vdW-DF-cx predicts that Ge₂Te₃ (space group R3̄m) has a cell volume (hexagonal axes) of 398.6 Å³ and a number of atoms in the cell of 15.